Computed values

When double perovskite Sr2CaReO6 is calculated with DFT-r2SCAN, the worst-axis resistivity scaling figure of merit ρ0 × λ is 583 ×10⁻¹⁶ Ω m² and the transport spin polarisation is 100 %.
We ran PET-OMAD-S (machine-learned potential) on Pb3SnSTe3 (R3m, No. 160) (+2% uniaxial strain along [0001], other dimensions held) (remark: without LO-TO splitting) and found that its ω_max(Γ) is 177 cm^-1.
We ran DFT-HSE06 on YZrF6 (Fm-3m, No. 225) (+1% uniaxial strain along [110]) and found that its softest optical mode frequency at q = 0 (negative if unstable) is -195.1 cm^-1.
When Al(IO3)3 (P6_3, No. 173) is calculated with DFT-r2SCAN, the Fröhlich polaron constant α of conduction electrons is 1.86, the binding energy of the electron polaron is 126 meV, the polaronic electron mass is 1.2 m0 and the mean longitudinal optical phonon energy is 66 meV.
We ran r2SCAN+rVV10 on Pd3AuTe6 (R3, No. 146) and found that its 5p-projected electron count per Te site in the occupied bands is 4.2 and its band center ε_5p − EF of occupied Te states is -3.40 eV.
When δ′-Ti2N (+1.2% uniaxial strain along [001]) is calculated with GFN1-xTB (tight binding), the energy difference ΔE with respect to the unstrained lattice is 0.835 meV/atom and the uniaxial stress (tension positive) is 1.483 GPa.
We ran r2SCAN with HSE06 band edges on Sc3FeC4 on BP(001) (remark: this method failed its lab check) and found that its ΦBn is 0.91 eV and its ΦBp is 1.04 eV.
When Hf2Ta3Ir (P6_3/mmc, No. 194) is calculated with DFT-r2SCAN, the imaginary part of the interband dielectric function at 0.5 eV is 48, the imaginary part of the interband dielectric function at 0.75 eV is 38, the imaginary part of the interband dielectric function at 1 eV is 43, the imaginary part of the interband dielectric function at 1.25 eV is 41, the imaginary part of the interband dielectric function at 1.5 eV is 33 and the imaginary part of the interband dielectric function at 2 eV is 31.
We ran DFT-r2SCAN on TmAuIn (P-62m, No. 189) and found that its width of the hyperbolic frequency range is 0.31 eV and its interband ε2 averaged over 800–2500 nm is 26.
We ran r2SCAN + spin-orbit coupling on Ba2AgSi3 (Fddd, No. 70) (remark: The undoped crystal's own electrons and holes change the coefficient by 10 μV/K or more up to 10¹⁹ per cm³ at 300 K, up to 10²⁰ at 600 K and up to 10²¹ at 900 K, and the second set's often at heavier doping and lower temperature too. Those values, of which some even have their sign reversed, hang on the gap, and on giving electrons and holes the same relaxation time. r2SCAN usually makes a gap too narrow) and found that its undoped electrical conductivity over relaxation time at 300 K is 0.54 ×10¹⁸ per Ω m s, its undoped electrical conductivity over relaxation time at 600 K is 3.4 ×10¹⁸ per Ω m s and its undoped electrical conductivity over relaxation time at 900 K is 7.7 ×10¹⁸ per Ω m s.
We ran r2SCAN+D3(BJ)-ATM on a neutral tantalum-on-vanadium antisite defect in TaVW4Mo2 (P-4m2, No. 115) (32-atom cell) and found that its density of states N(E) averaged over approximately EF ± 0.4 eV is 0.422 states/eV per atom.
We ran DFT-r2SCAN on Sr4Au2In5 (P2/m, No. 10) and found that its intensity reflection coefficient at 450 nm is 47 %, its intensity reflection coefficient at 550 nm is 61 %, its intensity reflection coefficient at 633 nm is 67 % and its intensity reflection coefficient at 650 nm is 68 %.
When Ca5Cu2 (C2/c, No. 15) is calculated with r2SCAN with the coupling to phonons, the electronic heat capacity coefficient calculated with r2SCAN, after any correction for spin-orbit interaction is 16.75 mJ/(mol K²).
When substitutional vanadium on the copper site in chalcopyrite CuInTe2 (in the growth that favours it most) is calculated with r2SCAN+rVV10 with HSE06 band edges, the E_form at the VBM (q = +2) is 0.82 eV, the E_form at the VBM (q = +1) is 0.84 eV, the E_form at the VBM (q = 0) is 1.76 eV and the E_form at the VBM (q = -1) is 3.22 eV.
When glassy ZrO2/ZnO-doped SnO2 (14 mol% ZrO2 and 6 mol% ZnO) is calculated with r2SCAN+rVV10 (remark: a learned potential made the glass), the optical relative permittivity ε_opt is 4.31 and the zero-frequency dielectric constant is 14.9.
We ran DFT-r2SCAN on BaPb2HgF8 (Pmmm) and found that its electron effective mass m* is 0.92 m0.
We ran DFT-r2SCAN on HfNb2MoO6 (R3, No. 146) and found that its formation energy from the elements is -2.42 eV atom⁻¹.
We ran DFT-r2SCAN on ZrTa2Co9 (R-3m) and found that its plasma frequency is 2.66 eV, its root-mean-square Fermi velocity is 1.74 ×10⁵ m/s, its resistivity–mean free path product (ρλ) is 14.1 ×10⁻¹⁶ Ω m², its smallest intraband plasma frequency is 2.46 eV, its largest intraband plasma frequency is 2.75 eV and its resistivity × MFP along the best axis is 13.2 ×10⁻¹⁶ Ω m².
We ran r2SCAN+U on Ca2Ni3O8 (C2/m, No. 12) (at 300 K) and found that its phonon thermal conductivity along the a axis is 15 W/mK, its κ_lat (b axis) is 21 W/mK and its κph ∥ c is 24 W/mK.
When Sc2RuGe (P4/mmm) is calculated with DFT-r2SCAN, the Sc 3d partial density of states at the Fermi level per eV per Sc atom is 0.33, the Ru 4d partial density of states at the Fermi level per eV per Ru atom is 0.56, the Ge 4s partial density of states at the Fermi level per eV per Ge atom is 0.059 and the Ge 4p partial density of states at the Fermi level per eV per Ge atom is 0.21.
We ran HISS on CuAgZnGeS4 (I-4, No. 82) (+3.38% shear strain between [110] and [001]) and found that its softest optical mode frequency at q = 0 (negative if unstable) is 65.31 cm^-1.
When S2As2O9 (P2_1/c, No. 14) (at 1.5 GPa) is calculated with MACE-MPA-0+D3(BJ) (machine-learned potential) (remark: without LO-TO splitting), the ω_max(Γ) is 1223 cm^-1.
When SrRe3OsSi2 (Amm2, No. 38) is calculated with DFT-r2SCAN, the atomic volume is 17.3 Å^3/atom.
We ran r2SCAN+rVV10 with HSE06 band edges on cubic Ba2MgWO6(110) on a cubic InP(110) substrate and found that its barrier height for holes going from Ba2MgWO6 to InP is -2.43 eV and its barrier height for electrons going from InP to Ba2MgWO6 is 0.477 eV.
We ran LDA+U on Li2TiN2 (P-3m1, No. 164) (+2.4% uniaxial strain along [1-100]) and found that its softest optical mode frequency at q = 0 (negative if unstable) is 179.2 cm^-1, its average high-frequency dielectric constant is 8.589 and its directionally averaged long-wavelength refractive index is 2.931.
We ran DFT-HSE06 on K4Zr5O12 (P-3m1, No. 164) and found that its calculated energy band gap is 4.64 eV.
We ran rev-vdW-DF2 on Mo2SnS3Se3 (P3m1) and found that its formation energy from the elements is -0.46 eV atom⁻¹.
We ran DFT-r2SCAN on Pb3(AsO4)2 (P2_1/c, No. 14) (remark: without LO-TO splitting) and found that its ω_max(Γ) is 842 cm^-1.
We ran DFT-r2SCAN on Na4YbGe2Se6 (C2, No. 5) and found that its mean Na Bader volume is 9.9 Å^3, its mean Yb Bader volume is 17.6 Å^3, its mean Ge Bader volume is 16.6 Å^3 and its mean Se Bader volume is 39.2 Å^3.
When Au3PTe2S2 (Pc, No. 7) (on the lattice of Ag3PTe2S2) is calculated with DFT-HSE06, the calculated direct band gap is 1.099 eV.
When BiIrS (Pca2_1, No. 29) is calculated with DFT-HSE06, the calculated energy band gap is 1.27 eV.
We ran DFT-HSE06 on La2AuAl7 (P4mm, No. 99) (remark: doubtful: the average over energy may be far from the value at the Fermi level itself, and can even change the other way) and found that its density of states N(E) averaged over approximately EF ± 0.2 eV is 0.298 states/eV per atom.